DFT results

compound	symmetry	theory	remark	magnetic moment per formula unit [μB]
CoTe₂	Pa3̄, cubic	r2SCAN	-	0.97
MgTi₂Pt₂	Immm, orthorhombic	HSE06	another spin order may be lower	1.48
FePt₂Ni	Cmmm, orthorhombic	PBEsol+SOC	-	4.68
Cu₂BeSiTe₄	I4̄, tetragonal	r2SCAN	-	0.00
La₂MoO₆	I4₁/acd, tetragonal	r2SCAN	-	0.00
SnS₂O₇	C2, monoclinic	PBE	-	0.00
Gd₂Si₂O₇	C2/m, monoclinic	MS1	other calculations of this phase find no net moment	14.00
LiCaP₇	P2₁2₁2₁, orthorhombic	r²SCANh	-	0.00